With r²SCAN, we obtain for Mn4NbSc (R3m, no. 160) a cohesive energy of 3.93 eV/atom, a states at Fermi level of 0.75 per eV per atom, an unenhanced Sommerfeld coefficient of 10.62 mJ/(mol K²) and a density of 6.33 g/cm³.
Calculations on NbTaHf (I4mm, no. 107) with PBEsol+DMFT yield an electronic heat capacity coefficient γ of 10.278 mJ/(mol K²).
Calculations on ScTiAg (P4/nmm) with PBEsol+DMFT yield an electronic heat capacity coefficient γ of 8.127 mJ/(mol K²).
With r²SCAN, we obtain for Rh3NiGe (Cmcm, no. 63) an energy above hull of 43 meV/atom, a cohesive energy of 5.21 eV/atom, a states at Fermi level of 0.61 per eV per atom, an unenhanced Sommerfeld coefficient of 7.25 mJ/(mol K²) and a density of 11.12 g/cm³.
With r²SCAN, we obtain for Ag3AsS4 (silver thioarsenate) (Pmn21, no. 31) a vibrational entropy (50 K) of 70.4 J/(mol K), a vibrational entropy (100 K) of 140.0 J/(mol K), a vibrational entropy (200 K) of 243.2 J/(mol K), a vibrational entropy (298 K) of 314.4 J/(mol K), a vibrational entropy (600 K) of 448.0 J/(mol K) and a vibrational entropy (1000 K) of 548.8 J/(mol K).
With r²SCAN, we obtain for Zn9Ni4Sc11 (Cmmm, no. 65) an energy above hull of 5 meV/atom, a cohesive energy of 3.61 eV/atom, a states at Fermi level of 0.60 per eV per atom, an unenhanced Sommerfeld coefficient of 34.1 mJ/(mol K²) and a density of 5.27 g/cm³.
Calculations on InAgSiS4 (I-4, no. 82) with r²SCAN yield an isochoric heat capacity (50 K) of 51.8 J/(mol K), an isochoric heat capacity (100 K) of 91.0 J/(mol K), an isochoric heat capacity (200 K) of 135.1 J/(mol K), an isochoric heat capacity (298 K) of 153.3 J/(mol K), an isochoric heat capacity (600 K) of 168.7 J/(mol K) and an isochoric heat capacity (1000 K) of 172.2 J/(mol K).
With PET-OMAD-S (machine-learned potential), we obtain for NiSc (Pm-3m, no. 221) a mean linear thermal expansion coefficient at 300 K of 13.11 10⁻⁶/K, a mean Grüneisen parameter at 300 K of 1.689, a heat capacity at constant pressure at 300 K of 48.14 J/(mol K) and an entropy at 298.15 K of 68.56 J/(mol K).
With PBEsol+DMFT, we obtain for Al2RhFe (P4/mmm, no. 123) an electronic heat capacity coefficient γ of 11.388 mJ/(mol K²).
With r²SCAN, we obtain for FeBiOTe2 (P1, no. 1) an energy above hull of 271 meV/atom, a cohesive energy of 3.32 eV/atom, a states at Fermi level of 0.30 per eV per atom, an unenhanced Sommerfeld coefficient of 3.50 mJ/(mol K²), a density of 7.67 g/cm³ and a formation energy with spin-orbit coupling of -0.389 eV/atom.
Calculations on amorphous Ca–O–Al–Si–Mg (13.1 at.% Ca, 59.5 at.% O, 12.6 at.% Al, 12.6 at.% Si and 2.2 at.% Mg) with r²SCAN+rVV10 (remark: a learned potential made the glass) yield a vibrational entropy at 300 K of 1.95 k_B per atom and a zero-point energy of 86.2 meV/atom.
With r²SCAN, harmonic, we obtain for V3P5 (Cm, no. 8) a ratio of the lowest phonon gap's upper edge to its lower (1 if there is no gap) by r2SCAN of 1, a zero-point energy by r2SCAN of 57.1 meV per atom and a vibrational entropy at 298 K by r2SCAN of 148.0 J/(mol K).
With a learned potential, quasi-harmonic to first order, at constant pressure, without any electrons' part, on a structure that the potential relaxed and DFT didn't, we obtain for NaCl-type yttrium monoselenide (YSe) a heat capacity at constant pressure at 300 K by a learned potential of 48.6 J/(mol K).
Calculations on PtRhV2 (P4/mmm, no. 123) with r²SCAN yield an energy above hull of 16 meV/atom, a cohesive energy of 5.66 eV/atom, a states at Fermi level of 0.76 per eV per atom, an unenhanced Sommerfeld coefficient of 7.20 mJ/(mol K²), a density of 12.01 g/cm³ and a formation energy with spin-orbit coupling of -0.545 eV/atom.
Calculations on GaCu5Pt6 (Immm, no. 71) with r²SCAN yield an energy above hull of 6 meV/atom, a cohesive energy of 4.99 eV/atom, a states at Fermi level of 0.41 per eV per atom, an unenhanced Sommerfeld coefficient of 11.5 mJ/(mol K²), a density of 15.84 g/cm³ and a formation energy with spin-orbit coupling of -0.276 eV/atom.
With r²SCAN, we obtain for SnMnS2 (R-3m, no. 166) an energy above hull of 195 meV/atom, a cohesive energy of 3.71 eV/atom, a states at Fermi level of 0.45 per eV per atom, an unenhanced Sommerfeld coefficient of 4.24 mJ/(mol K²), a density of 4.63 g/cm³ and a formation energy with spin-orbit coupling of -0.606 eV/atom.